Computed values

compound; symmetry; system; functional; remark; formation energy [eV atom⁻¹]
Ni2Y8S; C2/m; -; r2SCAN meta-GGA; -; -0.5
Zr2Sc6O; C2/m; -; r2SCAN meta-GGA; -; -0.7
AgSr2Ba; Cmcm; -; r2SCAN meta-GGA; -; -0.1
Al3OsNb2; P6_3/mmc; -; r2SCAN meta-GGA; -; -0.5
BeHf; Cmcm; -; SCAN; -; -0.1
CdSn2Br6; C2/m; -; r2SCAN+rVV10; -; -1.1
gadolinium vanadate (GdVO4); I4_1/amd; -; r2SCAN+rVV10; -; -3.3
Ti3NbSi2; Cmmm; -; r2SCAN meta-GGA; -; -0.6
GaTa2B; R3m; -; PET-OMAD-S (machine-learned potential); -; -0.5
Ag3K2RbSb2; R-3m; -; PET-MAD-S 1.6 (machine-learned potential); -; -0.4
BaSc2As2; I4/mmm; -; DFT (PBEsol); -; -1.1
TiZr3Hf3N7; I4mm; -; HSE06 hybrid DFT; -; -1.8
ordered GaTe0.5Se0.5; P6_3mc; -; r2SCAN+D3(BJ); -; -0.5
K2ScSbTeS3; Pm; -; r2SCAN meta-GGA; -; -1.3
Rh2PdTe6; P-31m; -; r2SCAN+rVV10; -; -0.4
ordered Sn0.5Ge0.5Sb2Se4; -; two-dimensional (2D) nanosheet; DFT-LDA; -; -0.2
AlNi3Si; C2/m; -; r2SCAN meta-GGA; -; -0.5
GdTiNbO6; Pnc2; -; r2SCAN meta-GGA; -; -3.4
FeTeBr; R3m; -; rVV10; not the ground state; -0.2
Ga3Zn4Ag; C2/m; -; r2SCAN meta-GGA; -; 0.1
quaternary Heusler GaNiCoMn; -; -; r2SCAN meta-GGA; -; -0.4
PtPdNd2O5; P2/m; -; r2SCAN meta-GGA; -; -2.3
FeOF3; P-1; -; r2SCAN+U+rVV10; -; -2.0
Pt3PdLa6Ge4; C2; -; PET-MAD-S 1.6 (machine-learned potential); -; -1.1